At the DFT (r2SCAN) level, YMgZrN3 (Cmcm) shows a net moment per formula unit of 0.00 μB. At the DFT (r2SCAN) level, MnZn4OS4 (No. 8) shows a net moment per formula unit of 0.00 μB.